With PBE+U, we obtain for hexagonal Sn3Gd3Ho2 in P6_3/mcm a unit cell volume of 465.1 Å³ and a number of atoms in the cell of 16. Calculations on trigonal Al5InAsSb5 in P3m1 with DFT (LDA) yield a volume of the conventional unit cell of 343.2 Å³, a number of atoms in the cell of 12 and a volume per atom of 28.60 Å³. With DFT-r2SCAN, we obtain for tetragonal Mo2La3N6 in I4/mmm a unit cell volume (Z = 2) of 320.1 Å³. Calculations on Li6Nb4Mn5H30 in I4 with DFT-r2SCAN yield a volume of the conventional unit cell of 606.6 Å³, a number of atoms in the cell of 90 and a volume per atom of 6.740 Å³. With DFT (LDA), we obtain for Sr2TiZrO6 in P4/mmm a volume of the unit cell of 127.0 Å³ and a number of formula units Z of 1. Calculations on CaMnO2 in P21/m with r²SCAN+U yield a unit cell volume of 196.6 Å³ and a number of formula units Z of 4. Calculations on rhombohedral In2Zn3O6 in R3m with DFT-r2SCAN yield a cell volume V (hexagonal axes) of 419.8 Å³ and a number of formula units Z of 3. With DFT-PBEsol, we obtain for Cs2ZnSiTe4 in I-42m a unit cell volume (16 atoms) of 563.0 Å³. Calculations on monoclinic Cu4Ni7Mn5Ge4 in C2 with DFT-r2SCAN yield a conventional cell volume (40 atoms) of 488.8 Å³. Calculations on Hf5CrCo4 in P4/mmm with DFT-r2SCAN yield a cell volume V of 161.6 Å³ and a number of atoms in the cell of 10. Calculations on hexagonal Co2La2I in P-6m2 with PET-OMat-S (machine-learned potential) yield a volume of the conventional unit cell of 128.3 Å³, a number of atoms in the cell of 5 and a volume per atom of 25.66 Å³. With DFT (LDA), we obtain for orthorhombic SiTiN2F2 in Cmmm a unit cell volume (12 atoms) of 125.2 Å³. With DFT-r2SCAN, we obtain for cubic ordered Ba0.5Sr0.5Mg2 in F-43m a conventional cell volume (24 atoms) of 786.9 Å³. With DFT (LDA), we obtain for LaScTa2O8 in C2 a cell volume V of 284.8 Å³ and a number of atoms in the cell of 24. With DFT-r2SCAN, we obtain for rhombohedral TlAsO3 in R-3 a unit cell volume (hexagonal axes, Z = 6) of 505.2 Å³. Calculations on monoclinic NiW2P3 in C2/m with PET-OMat-S (machine-learned potential) yield a cell volume V of 340.3 Å³ and a number of atoms in the cell of 24. Calculations on cubic La3Sb5O12 in I-43m with DFT-r2SCAN yield a cell volume V (Z = 4) of 1402 Å³. Calculations on rhombohedral InRbI2 in R-3m with r²SCAN+rVV10 yield a volume of the conventional unit cell (hexagonal axes) of 540.6 Å³, a number of formula units Z of 3 and a volume per atom of 45.05 Å³. With r²SCAN+D3(BJ)+SOC, we obtain for rhombohedral ZnCaSi2 in R-3m a unit cell volume (hexagonal axes, 12 atoms) of 230.5 Å³. Calculations on rhombohedral SrHfB2O6 in R-3 with DFT-HSE06 yield a unit-cell volume (hexagonal axes) of 366.0 Å³ and a number of atoms in the cell of 30. Calculations on α-As with rVV10 yield a volume of the unit cell (hexagonal axes) of 143.4 Å³ and a number of atoms in the cell of 6. With DFT-PBEsol, we obtain for orthorhombic Zn3Sn2O5 in Imm2 a volume of the conventional unit cell (Z = 2) of 302.0 Å³. Calculations on tetragonal Pb4Tl5 in I4/mmm with DFT-r2SCAN yield a cell volume (18 atoms) of 553.3 Å³. With r²SCAN+rVV10, we obtain for triclinic C14H14F3NO2 in P-1 a unit cell volume of 605.2 Å³ and a number of atoms in the cell of 68. With HSEsol, we obtain for triclinic Zn7BeSr16P16 in P1 a conventional cell volume of 980.8 Å³ and a number of formula units Z of 1. Calculations on GeC in P-6m2 with DFT-PBEsol yield a conventional cell volume (Z = 1) of 21.93 Å³. With PET-OMAD-S (machine-learned potential), we obtain for tetragonal Ta4BC in I422 a volume of the unit cell (12 atoms) of 156.1 Å³ and a volume per atom of 13.01 Å³. Calculations on Hg3Al3S3I2Br in P31m with DFT-r2SCAN yield a volume of the unit cell of 356.4 Å³, a number of atoms in the cell of 12 and a volume per atom of 29.70 Å³. With DFT-r2SCAN, we obtain for orthorhombic Pt3NbSi in Cmcm a unit cell volume of 306.2 Å³ and a number of formula units Z of 4. Calculations on orthorhombic MoO3 in Cmcm with DFT-r2SCAN yield a unit cell volume of 228.6 Å³, a number of atoms in the cell of 16 and a volume per atom of 14.29 Å³. With PET-MAD-S 1.6 (machine-learned potential), we obtain for rock-salt SnSb in Fm-3m a volume of the conventional unit cell (Z = 4) of 229.6 Å³. Calculations on tetragonal Rh2Sr3O7 in I4/mmm with DFT-PBEsol yield a unit-cell volume (24 atoms) of 308.3 Å³ and a volume per atom of 12.84 Å³.